DFT results

Hf$_2$SnPtS$_8$ (P2/m)
functional: PBE+D3(BJ)
unit cell volume: 251.8 Å³
number of formula units Z: 1